DFT results

According to r2SCAN+U, RbMo(SO4)2 (P-3) has a rms displacement at 298 K (O, c) of 0.140 Å and a rms displacement at 298 K (O, perpendicular to c) of 0.118 Å.
At the r2SCAN level, perovskite NdRhO3 (Pnma) shows a rms displacement at 298 K (Nd, a) of 0.065 Å, a rms displacement at 298 K (Nd, b) of 0.068 Å, a rms displacement at 298 K (Nd, c) of 0.070 Å, a rms displacement at 298 K (Rh, a) of 0.054 Å, a rms displacement at 298 K (Rh, b) of 0.054 Å and a rms displacement at 298 K (Rh, c) of 0.057 Å.